Simulation summary

According to r2SCAN+rVV10, LaAuZnAs2 (space group Cm) has a unit cell volume of 222.4 Å³, a number of formula units Z of 2 and a volume per atom of 22.24 Å³.
At the PET-OMat-S (machine-learned potential) level, CoW (space group Pm3̄m, cubic) (remark: not the ground state) shows a volume of the conventional unit cell (Z = 1) of 27.15 Å³.
At the GFN1-xTB (tight binding) level, In4PAs2Sb (space group P-4m2) shows a unit cell volume (8 atoms) of 233.3 Å³.
At the PBEsol level, Ti3C2Si (space group P63/mmc) shows a unit cell volume of 140.9 Å³ and a number of atoms in the cell of 12.
At the PBE+U level, Fe2V2O7 (space group Fdd2) shows a cell volume V of 1234 Å³ and a number of formula units Z of 8.
According to LDA, HfZrO4 (space group I41/a) has a volume of the conventional unit cell (24 atoms) of 257.1 Å³.
According to LDA, γ-copper monobromide has a unit cell volume of 170.5 Å³ and a number of atoms in the cell of 8.
At the PBE level, D011 nickel trialuminide shows a volume of the conventional unit cell of 235.7 Å³ and a number of atoms in the cell of 16.